Computed values

Within r²SCAN+rVV10, C20H16MnN6O10 (P-1) is found to have a compression modulus of 20 GPa.

Within r2SCAN, the yttrium iridium germanide YIr2Ge2 (P4/nmm) is found to have a compression modulus of 176 GPa.

the francium thallium bismuth iodide Fr2TlBiI6 (Fm-3m) was studied in r²SCAN+rVV10, where its compression modulus equals 16 GPa.

Within vdW-DF2, rocksalt BaS is found to have a compression modulus of 40 GPa. In the lab, it shows a bulk modulus of 55.1 GPa (powder, isothermal, pressure derivative assumed 5.5, static compression).

the zirconium copper antimonide Zr5CuSb3 (P6_3/mcm) was studied in r2SCAN, where its compression modulus equals 124 GPa.

Ge1 S1 Se1 (P2/m) was studied in MACE-MPA-0 (machine-learned potential), where its compression modulus equals 55 GPa.

Within r2SCAN, Gd4 S3 Si1 (R-3m) is found to have a compression modulus of 81 GPa.

RbCeSe2 (R-3m) was studied in r²SCAN+rVV10, where its compression modulus equals 37 GPa.

beta-PbO (Pbcm) was studied in r²SCAN+rVV10, where its compression modulus equals 29 GPa. In the lab, PbO (Pbcm) shows a bulk modulus of 22.7 GPa (massicot, single crystal, isothermal, single-crystal XRD compression).

Within r2SCAN, the Nb-Mn-Ni compound Nb2Mn3Ni (P6_3/mmc) is found to have a compression modulus of 134 GPa.

Within r²SCAN+U, the lead vanadium oxide PbVO3 (P4mm) is found to have a compression modulus of 65 GPa.

the zirconium vanadium rhenium oxide ZrVReO8 (P2_1) was studied in r²SCAN+rVV10, where its compression modulus equals 64 GPa.

the Au-In-Pd compound AuInPd2 (Pmm2) was studied in PET-OMAD-S (machine-learned potential), where its compression modulus equals 149 GPa.

the platinum zinc telluride Pt3Zn2Te (I4/mmm) was studied in r²SCAN+rVV10, where its compression modulus equals 94 GPa.

Within PBEsol, Al2 As1 In2 Sb3 (P-4m2) is found to have a compression modulus of 51 GPa.

Within r2SCAN, the Hf-Ni-Au compound Hf2Ni3Au (P4mm) is found to have a compression modulus of 173 GPa.